DFT results

La4CoNi (P21/m)
functional: r2SCAN
⟨q_Bader⟩(La): 0.68 e
⟨q_Bader⟩(Co): -1.35 e
⟨q_Bader⟩(Ni): -1.35 e

FePt7Cu4 (C2/m)
functional: r2SCAN
⟨q_Bader⟩(Fe): 0.98 e
⟨q_Bader⟩(Pt): -0.36 e
⟨q_Bader⟩(Cu): 0.38 e

Y4Cu3Au (Pmm2)
functional: r2SCAN
⟨q_Bader⟩(Y): 1.56 e
⟨q_Bader⟩(Cu): -1.44 e
⟨q_Bader⟩(Au): -1.94 e

Y2Pd5Ga3 (Cmc21)
functional: r2SCAN
⟨q_Bader⟩(Y): 1.74 e
⟨q_Bader⟩(Pd): -0.80 e
⟨q_Bader⟩(Ga): 0.18 e